First-principles data

monoclinic cesium praseodymium titanium selenide CsPrTiSe$_{4}$ [P2$_{1}$/m] by r2SCAN+rVV10 shifted to the HSE06 gap (remark: 4f levels left out) → calculated onset above band gap 0.11 eV, onset of direct absorption at 10 per μm 2.91 eV, direct absorption at 589 nm 0.00 per μm, efficiency of an ideal solar cell 0.5 μm thick by direct absorption 9.6 %
SrMo2O2(P2O7)2 [P21/c] by r2SCAN+U → mean on site force constant (Sr) 81 N/m, mean on site force constant (Mo) 647 N/m, mean on site force constant (P) 1004 N/m, mean on site force constant (O) 361 N/m
rhombohedral strontium thallium tin chloride SrTl$_{2}$SnCl$_{6}$ [R3], Se$_\text{Cl}$ (site 2 of 2), 1 out of 18 by r2SCAN+rVV10 (remark: doubtful: it relaxed to a cell whose proportions differ from the given one's by over 8%) → calculated widest gap near the Fermi level 2.264 eV, calculated gap between filled and empty levels 0.563 eV
orthorhombic cesium indium zinc selenide CsInZnSe$_{2}$ [Cmme] by r2SCAN+SOC → volume 34.0 Å³ per atom
bismuth selenobromide, neutral Bi$_\text{Br}$ in a sheet, 36-site supercell by DFT (PBEsol) (remark: doubtful) → electron affinity 5.13 eV
tetragonal Ca-Y-Mg compound CaYMg$_{2}$ [P4/mmm] by r2SCAN meta-GGA → reflectance (450 nm) 51 %, reflectance (550 nm) 49 %, reflectance (633 nm) 51 %, reflectance (650 nm) 53 %
tetragonal Mg-Mn-Pd compound MgMn$_{2}$Pd$_{9}$ [P4/mmm] by r2SCAN meta-GGA → volume 15.0 Å³ per atom
orthorhombic zirconium ruthenium oxide Zr$_{3}$RuO [Cmcm] by r2SCAN meta-GGA → resistivity times mean free path along worst axis 22.5 ×10⁻¹⁶ Ω m²
film of crystalline YZrN$_{2}$ on a-ZrO$_{2}$, with 7 interfacial O atoms per nm² by r2SCAN with HSE06 band edges (remark: a learned potential made the glass; doubtful) → hole barrier 4.413 eV
orthorhombic copper platinum rhodium sulfide CuPtRhS$_{4}$ [Imma] by r2SCAN meta-GGA → strongest infrared line 362 cm-1, strongest infrared line's intensity 61.3 km/mol, total infrared intensity 225 km/mol, highest polar longitudinal frequency 380 cm-1
orthorhombic potassium lanthanum fluoride [Pnma] by r2SCAN meta-GGA → volume 15.8 Å³ per atom
rhombohedral magnesium indium sulfide Mg$_{3}$In$_{2}$S$_{6}$ [R3] by r2SCAN+rVV10 → nearest neighbours (Mg–S) 2.36 Å, nearest neighbours (In–S) 2.47 Å
tetragonal Ag$_{4}$SiP$_{8}$ [I4$_{1}$/a] by r2SCAN meta-GGA → field gradient Vzz (Ag) 6.85 ×10²¹ V/m², field gradient's asymmetry (Ag) 0.36, field gradient Vzz (Si) 0.187 ×10²¹ V/m², field gradient's asymmetry (Si) 0.00
(001)-oriented tetragonal strontium platinum gold silicide Sr$_{2}$Pt$_{3}$AuSi$_{4}$ surface [P$\bar{4}$m2], top layer Sr, then Pt by r2SCAN meta-GGA → work function 2.17 eV
TaMo4 [I4/mmm] by r2SCAN meta-GGA → resistivity from phonons at 300 K (in the basal plane) 4.742 μΩ cm, resistivity from phonons at 300 K (along c) 5.739 μΩ cm, electron-phonon coupling constant λ 0.218, electrons' mean free path at 300 K 22.20 nm
rhombohedral rhodium sulfide Rh$_{3}$S$_{8}$ [R$\bar{3}$] by r2SCAN meta-GGA → energy of formation -0.49 eV per atom
monoclinic copper zinc fluoride Cu$_{2}$ZnF$_{8}$ [P2$_{1}$/c] by r2SCAN meta-GGA → electrons per atom (filled shells, Cu 3d) 8.8, band centre from the valence band top (filled shells, Cu 3d) -2.39 eV, electrons per atom (filled shells, Zn 3d) 9.9, band centre from the valence band top (filled shells, Zn 3d) -3.32 eV, electrons per atom (filled shells, F 2p) 5.6, band centre from the valence band top (filled shells, F 2p) -2.70 eV
orthorhombic magnesium zinc selenide MgZnSe$_{2}$ [Pmn2$_{1}$], N$_\text{Se}$, under growth conditions most conducive to the defect, on the 2a site at (0, 0.87, 0.24) by r2SCAN+rVV10 with HSE06 band edges (remark: further charges may be stable) → formation energy with Fermi level in mid gap 1.47 eV
rhombohedral magnesium beryllium zinc telluride MgBeZn$_{2}$Te$_{4}$ [R3m] by MACE-MPA-0 (machine-learned potential) (remark: without LO-TO splitting) → top optical phonon 475 cm⁻¹
orthorhombic barium plutonium selenide BaPu$_{2}$Se$_{4}$ [Cmcm] by r2SCAN+rVV10 → net moment 0.71 μB per atom
tetragonal Hf-Co-Ga compound HfCoGa$_{2}$ [I4mm] by r2SCAN+DMFT at 600 K with a fixed double counting, paramagnetic → paramagnet's gap by DMFT 0.0 eV, mass enhancement by DMFT 1.19, electronic heat capacity coefficient γ by DMFT, per formula unit 4.1 mJ/(mol K²), instantaneous local moment by DMFT 1.39 μB, lasting local moment by DMFT 0.19 μB
Mn3OF5 [C2/m] by HSE06 hybrid DFT → sizes of the largest moments within atomic spheres (Mn) 4.23 μB
hexagonal Y-Sc-Cu compound Y$_{2}$ScCu$_{6}$ [P6/mmm] by r2SCAN meta-GGA → colour CIELAB (L*) 84, colour CIELAB (a*) 8, colour CIELAB (b*) 20, colour CIELAB (C*) 22
monoclinic Mo$_{3}$TaSe$_{6}$Te$_{2}$ [P2/m] by r2SCAN+rVV10 → lowest optical phonon at the zone centre (negative if imaginary) -222.5 cm⁻¹